r2SCAN+U predicts that the strontium manganese oxide Sr2Mn2O5 (#55) has a unit-cell volume (Z = 2) of 226.8 Å³ and a volume per atom of 12.60 Å³.
DFT-HSE06 gives Mg3Mn3Se2Te4 (P3m1) a unit-cell volume of 369.3 Å³, a number of atoms in the cell of 12 and a volume per atom of 30.77 Å³.
PBE+U gives the silver iron fluoride Ag4FeF7 (#216) a unit-cell volume (48 atoms) of 904.8 Å³ and a volume per atom of 18.85 Å³.
DFT-r2SCAN predicts that In3Al3P5Sb (P3m1) has a unit-cell volume of 291.8 Å³ and a number of atoms in the cell of 12.
DFT-PBEsol predicts that Ta10Nb3 intermetallic (#2) has a unit-cell volume of 229.3 Å³ and a number of atoms in the cell of 13.
DFT-PBEsol predicts that Mo4PtNi3 intermetallic (#123) has a unit-cell volume of 106.4 Å³ and a number of atoms in the cell of 8.
r2SCAN-L gives the scandium hafnium nitride ScHfN2 (#123) a unit-cell volume (4 atoms) of 45.60 Å³.
DFT-r2SCAN gives BaZnSn4 intermetallic (#63) a unit-cell volume of 714.2 Å³, a number of formula units Z of 4 and a volume per atom of 29.76 Å³.